{"formula": "Co2Fe3Mn", "sg": "Pm", "xc": "DFT (PBEsol)", "remark": "another spin order may be lower", "magnetic moment [μB/formula unit]": 12.69}
{"formula": "Cs2Sb2Fe2O7", "sg": "P-3m1", "xc": "DFT (r2SCAN)", "magnetic moment per formula unit [μB]": 0.00}
{"formula": "PdLu8Na7S16", "sg": "R3m", "xc": "DFT (PBEsol)", "M_tot [μB per formula unit]": 0.00}
{"formula": "VPt6Au", "sg": "P4/mmm", "xc": "DFT (r2SCAN)", "net moment per formula unit [μB]": 0.00}